When V3W5 (P4/mmm, tetragonal) (on the lattice of Ta3W5) is calculated with PBEsol, the density of states within about 0.2 eV of the Fermi level is 0.611 states/eV per atom.
We ran r²SCAN on RbVO3 (Pbcm, orthorhombic) (at 300 K) and found that its cubic forces at classical thermal displacements percent of harmonic is 16.
We ran r²SCAN on SrHf2N3 (Immm, orthorhombic) and found that its nearest neighbours (Hf–N) is 2.06 Å and its nearest neighbours (Sr–N) is 2.84 Å.
When BiMnGaO5 (Pbam) is calculated with r2SCAN+U, the elastic constant (C11) is 225 GPa, the elastic constant (C12) is 124 GPa, the elastic constant (C13) is 111 GPa, the elastic constant (C22) is 336 GPa, the elastic constant (C23) is 124 GPa and the elastic constant (C33) is 324 GPa.